Simulation summary

According to r2SCAN+rVV10, C28H32B2N8O2S4U [P-1] has an EFG V_zz (O) of -0.154 ×10²¹ V/m², a η_Q(O) of 0.93, an unsigned quadrupole coupling constant (QCC) of O of 0.095 MHz and a position of the highest-frequency peak in the oxygen NQR spectrum of 0.025 MHz.
At the r2SCAN with HSE06 band edges level, a N-for-O substitution (N_O) in ordered inverse spinel Mg2TiO4 (8d site (0.26, 0.48, 0.98)) (remark: further charges may be stable) shows a zero-phonon line energy E_ZPL for capture of an electron by the defect with charge 0 of 3.17 eV, a reorganization energy for electron capture by the q = 0 defect of 1.41 eV, an average phonon energy for electron capture in charge state 0 of 68 meV, a lower-bound estimate of the Huang–Rhys parameter S for electron trapping in charge state 0 of 20.9 and a PL peak position for radiative electron capture by the 0 charge state of 1.75 eV.
At the DFT (PBEsol) level, ordered Mg0.5Zn0.5GeO3 [R3] shows a static k value of 13.0.
According to r2SCAN meta-GGA, Ge5Se6 [C2/m] (remark: metallic, and in good metals electrons carry most of the heat) has a carrier thermal conductivity LσT at room temperature calculated with PBEsol of 7.0 W m⁻¹ K⁻¹, a Pugh's ductility index (B/G) of 1.68, a v_l of 3.52 km/s, a transverse speed of sound of 2.03 km/s, a Debye sound velocity v_D of 2.25 km/s, a θ_D of 237 K and an amorphous limit of the lattice thermal conductivity of 0.52 W m⁻¹ K⁻¹.
At the r2SCAN+U level, Ag3MnF7 [Cm] (remark: may be too low, without LO-TO splitting) shows a highest phonon frequency ω_max of 563 cm-1.
According to r2SCAN shifted to the HSE06 gap, TmCuS2 [Pnma] has a static refractive index n(0) of 2.57, a high-frequency relative permittivity of 6.62, a 589 nm refractive index of 2.77, a long-wavelength birefringence of 0.118, a Δn(589 nm) of 0.173 and an Abbe coefficient of 9.7.
According to r2SCAN meta-GGA, Zr6CoAl2 [P-62m] has an EFG V_zz (Co) of 9.26 ×10²¹ V/m², a η_Q(Co) of 0.00, an unsigned quadrupole coupling constant (QCC) of Co of 94.0 MHz, a position of the highest-frequency peak in the cobalt NQR spectrum of 20.1 MHz, an EFG V_zz (Al) of 2.93 ×10²¹ V/m² and a η_Q(Al) of 0.00.
According to r2SCAN meta-GGA, KMgH3 [Pm-3m] (at T = 600 K) has a median phonon MFP for thermal transport of 13 nm, a median group velocity of heat-carrying phonons of 4.0 km/s and a median relaxation time of heat-carrying phonons of 3.8 ps.